According to DFT-r2SCAN, the 121Sb Mössbauer spectrum of Zr8Sb [#139] has a chemical isomer shift of antimony with respect to InSb of 2.30 mm/s, a Sb quadrupole coupling constant of 1.52 mm/s, an electric field gradient (EFG) Vzz at antimony nuclei of -3.48 ×10²¹ V/m² and a quadrupole asymmetry parameter for antimony of 0.00.

According to DFT-r2SCAN, the 121Sb Mössbauer spectrum of K2BaSb2O7 [#139] has a chemical isomer shift of antimony with respect to InSb of 7.45 mm/s, a Sb quadrupole coupling constant of 6.32 mm/s, an electric field gradient (EFG) Vzz at antimony nuclei of -14.4 ×10²¹ V/m² and a quadrupole asymmetry parameter for antimony of 0.00.